Computed values

FePt(001) on Ca₃WO₆(010)
functional: r2SCAN+rVV10
remark: this method failed a lab check: work of separation
work of separation: 2.00 J/m²

Tl(0001) in contact with anti-anatase-type Mo₂N(101)
functional: r2SCAN+rVV10
work of separation: 1.63 J/m²
work of adhesion (at most twice the metal's surface energy): 0.938 J/m²
contact angle: 0 degrees
spacing: 2.09 Å

ZnSnAs₂(110) on InGaAs₂(112) [zincblende (110)], lattice match 2
functional: r2SCAN+rVV10
work of separation: 1.53 J/m²
shortest distance across: 2.44 Å
interface dipole: 0.07 eV

AlInP₂(100) [zincblende (110)] on CdSnP₂(110)
functional: r2SCAN+rVV10
work of separation: 1.90 J/m²
shortest distance across: 2.35 Å
interface dipole: 0.09 eV

Co(0001) in contact with zinc blende-type BP(110)
functional: r2SCAN+rVV10
remark: this method failed its lab check
work of separation: 3.01 J/m²
work of adhesion (at most twice the metal's surface energy): 3.01 J/m²
contact angle: 79 degrees

P-6m2 GaSe(0001) on Pmc21 ScAlN2(010) [wurtzite (10-10)]
functional: r2SCAN+rVV10
work of separation: 0.580 J/m²
shortest distance across: 3.07 Å
interface dipole: 0.500 eV

Cmcm HfGe2(021) on Ibam SiS2(110)
functional: r2SCAN+rVV10
remark: this method failed a lab check: work of separation
work of separation: 0.19 J/m²

P6/mmm ThIr5(0001) on Pa-3 SrN2O6(111)
functional: r2SCAN+rVV10
remark: this method failed a lab check: work of separation
work of separation: 0.73 J/m²

KDyS₂(101̄1) on Cu₃AsS₄(110)
functional: r2SCAN+rVV10
work of separation: 0.560 J/m²
shortest distance across: 2.23 Å
interface dipole: -1.29 eV

ZrW₂(110) on TbNiSb(110)
functional: r2SCAN+rVV10
remark: this method failed a lab check: work of separation
work of separation: 3.18 J/m²

P63/mcm Nb5N6(10-10) on F-43m ZnS(100)
functional: r2SCAN+rVV10
remark: this method failed a lab check: work of separation
work of separation: 1.85 J/m²

ZnGeAs₂(100) on SrTiO₃(100), lattice match 2
functional: r2SCAN+rVV10
work of separation: 1.12 J/m²
shortest distance across: 1.80 Å
interface dipole: 0.0703 eV